Boltzmann equation in r2SCAN, with Mg's mass set to 65.4 predicts that zinc-blende MgSe (space group F-43m) (temperature: 300, mass of: Mg, mass: 65.4) has an off-diagonal share of the phonon thermal conductivity at room temperature from r2SCAN Boltzmann transport with one atomic species assigned a different mass of 1.00 %, a Γ_4ph/Γ_total of heat-carrying phonons at room temperature (r2SCAN, BTE, mass of one element changed) of 13.0 %, a mean free path Λ50 at which the normalized cumulative κ_lat reaches 0.5 (r²SCAN BTE, one element's mass modified, T = 300 K) of 59.8 nm, a lattice thermal conductivity along the a axis at room temperature from the Boltzmann transport equation in r2SCAN with the atomic mass of one element changed of 17.91 W m-1 K-1, a b-direction κph at room temperature from the Peierls–Boltzmann equation at the r²SCAN level, with one element assigned a different atomic mass of 17.91 W m-1 K-1 and a phonon thermal conductivity in the c direction at room temperature from the BTE with r2SCAN force constants and one element assigned a different mass of 17.91 W m-1 K-1.

Boltzmann equation in r2SCAN, with Hg's mass set to 30 predicts that HgCd2O3 (space group C2/m) (temperature: 300, mass of: Hg, mass: 30.0) has an off-diagonal share of the phonon thermal conductivity at room temperature from r2SCAN Boltzmann transport with one atomic species assigned a different mass of 4.84 %, a Γ_4ph/Γ_total of heat-carrying phonons at room temperature (r2SCAN, BTE, mass of one element changed) of 8.8 %, a mean free path Λ50 at which the normalized cumulative κ_lat reaches 0.5 (r²SCAN BTE, one element's mass modified, T = 300 K) of 34.3 nm, a lattice thermal conductivity along the a axis at room temperature from the Boltzmann transport equation in r2SCAN with the atomic mass of one element changed of 5.37 W m-1 K-1, a b-direction κph at room temperature from the Peierls–Boltzmann equation at the r²SCAN level, with one element assigned a different atomic mass of 5.87 W m-1 K-1 and a phonon thermal conductivity in the c direction at room temperature from the BTE with r2SCAN force constants and one element assigned a different mass of 6.89 W m-1 K-1.

Boltzmann equation in r2SCAN, with Sc's mass set to 300 gives NaScCl4 (space group Pbcn) (temperature: 300, grain: 20, mass of: Sc, mass: 300.0) an off-diagonal share of the phonon thermal conductivity at room temperature from r2SCAN Boltzmann transport with one atomic species assigned a different mass of 26.43 %, a Γ_4ph/Γ_total of heat-carrying phonons at room temperature (r2SCAN, BTE, mass of one element changed) of 13.9 %, a mean free path Λ50 at which the normalized cumulative κ_lat reaches 0.5 (r²SCAN BTE, one element's mass modified, T = 300 K) of 14.4 nm, a lattice thermal conductivity along the a axis at room temperature from the Boltzmann transport equation in r2SCAN with the atomic mass of one element changed of 0.56 W m-1 K-1, a b-direction κph at room temperature from the Peierls–Boltzmann equation at the r²SCAN level, with one element assigned a different atomic mass of 0.50 W m-1 K-1 and a phonon thermal conductivity in the c direction at room temperature from the BTE with r2SCAN force constants and one element assigned a different mass of 0.85 W m-1 K-1.